Calculated properties

[r2SCAN] monoclinic thallium nitrite in C2/c: unit-cell volume (Z = 4) = 329.0 Å³
[HSE06] cubic potassium astatide in F-43m: unit-cell volume = 545.4 Å³, number of formula units Z = 4
[r2SCAN+rVV10] rhombohedral cesium nonachlorodithallate(III) in R-3c: unit-cell volume (hexagonal axes, 84 atoms) = 2549 Å³
[r2SCAN] HfTiAsP in P-6m2: unit-cell volume = 140.0 Å³, number of formula units Z = 2
[HSE06] tetragonal CoFeLaP2 in I-4m2: unit-cell volume = 153.7 Å³, number of formula units Z = 2, volume per atom = 15.37 Å³
[r2SCANh] orthorhombic Ti2CaO5 in Pmmn: unit-cell volume = 204.2 Å³, number of formula units Z = 2, volume per atom = 12.76 Å³
[r2SCAN] tetragonal In2PdAgZr2Mg2 in P-4m2: unit-cell volume = 159.1 Å³, number of formula units Z = 1, volume per atom = 19.88 Å³
[r2SCAN] cubic IrTi6Si in Pm-3: unit-cell volume = 125.0 Å³, number of formula units Z = 1
[SevenNet-0 (machine-learned potential)] hexagonal Cu2NbTi in P-6m2: unit-cell volume = 60.48 Å³, number of atoms in the cell = 4
[PBE] face-centered cubic lead: unit-cell volume (4 atoms) = 127.5 Å³, volume per atom = 31.87 Å³
[r2SCAN] baddeleyite-type titanium dioxide: unit-cell volume (Z = 4) = 116.1 Å³, volume per atom = 9.674 Å³
[rev-vdW-DF2] trigonal TaSeS in P-3m1: unit-cell volume (12 atoms) = 246.4 Å³, volume per atom = 20.53 Å³
[PBE] Cs2Si2S5 in P-43m: unit-cell volume = 646.6 Å³, number of atoms in the cell = 18
[rMS-RPBEl] orthorhombic PbSn3Se2Te2 in Fmm2: unit-cell volume = 997.8 Å³, number of formula units Z = 4
[PET-MAD-S 1.6 (machine-learned potential)] Pb5SnSe6 in P4/mmm: unit-cell volume = 350.9 Å³, number of formula units Z = 1
[r2SCAN] hexagonal GaMo2V3C4 in P6_3/mmc: unit-cell volume (Z = 2) = 214.0 Å³
[r2SCAN+U] orthorhombic manganese gallate in Imma: unit-cell volume = 299.0 Å³, number of atoms in the cell = 28
[HSE06] tetragonal SnCdAuCuTe4 in I-4: unit-cell volume = 507.7 Å³, number of formula units Z = 2
[MACE-MPA-0 (machine-learned potential)] rhombohedral KSe3I in R3m: unit-cell volume (hexagonal axes) = 583.0 Å³, number of formula units Z = 3
[r2SCAN] orthorhombic Ag4TeS in Imma: unit-cell volume = 533.0 Å³, number of atoms in the cell = 24
[rVV10] GeTe in Pnma: unit-cell volume (Z = 4) = 233.1 Å³
[r2SCAN+rVV10] tetragonal HgAsP in P4_12_12: unit-cell volume (24 atoms) = 589.2 Å³
[r2SCAN] monoclinic AuGeTeO6 in C2: unit-cell volume = 220.7 Å³, number of atoms in the cell = 18
[PBE+U] Dy2Cr2O7 in I41/a: unit-cell volume = 507.8 Å³, number of atoms in the cell = 44
[r2SCAN] monoclinic Sn2PbZnTe4 in P2/m: unit-cell volume = 245.6 Å³, number of atoms in the cell = 8, volume per atom = 30.70 Å³
[revTPSS] cubic barium hexaboride in Pm-3m: unit-cell volume (7 atoms) = 76.65 Å³
[HSE06] trigonal SnGe2 in P-3m1: unit-cell volume (Z = 2) = 161.2 Å³
[PET-OMat-S+D3(BJ) (machine-learned potential)] cubic silicon tetrafluoride in I-43m: unit-cell volume = 158.7 Å³, number of formula units Z = 2, volume per atom = 15.87 Å³
[r2SCAN+SOC] cubic Ti2CaBaO6 in Fm-3m: unit-cell volume = 484.9 Å³, number of formula units Z = 4
[PBEsol] tetragonal RuCs2ClBr5 in I4mm: unit-cell volume (18 atoms) = 574.6 Å³, volume per atom = 31.92 Å³
[PET-OMat-S (machine-learned potential)] tetragonal GaCu3Te4 in I-42m: unit-cell volume (16 atoms) = 426.7 Å³, volume per atom = 26.67 Å³
[r2SCAN] tetragonal Ag4AsSe4I in I-4: unit-cell volume (20 atoms) = 525.0 Å³